DFT results

When ordered Sn$_{0.8}$Ge$_{0.2}$ (I4/m) is calculated with HSEsol, the cell volume (10 atoms) is 242.1 Å³ and the volume per atom is 24.21 Å³.